Computed values

- orthorhombic KMnCl4 (space group #41): r2SCAN+U formation energy -1.55 eV per atom
- orthorhombic CaBiO2Br (space group #63): r2SCAN+rVV10 formation energy -2.16 eV per atom
- tetragonal MgRuO4 (space group #109): r2SCAN formation energy -1.57 eV per atom
- Rb3PO4 (space group I-42m): r2SCAN formation energy -2.28 eV per atom
- tetragonal SrPd3Sb (space group #99): r2SCAN formation energy -0.68 eV per atom
- NaYPd2 (space group Fm-3m): r2SCAN formation energy -0.51 eV per atom
- hexagonal TaC (space group #189): MACE-MPA-0 (machine-learned potential) formation energy -0.14 eV per atom; vs observed: TaC (Fm-3m): formation enthalpy -146.5 kJ/mol (298 K)
- tetragonal ordered Mg0.5Zn0.5O (space group #141): HSE06 formation energy -2.11 eV per atom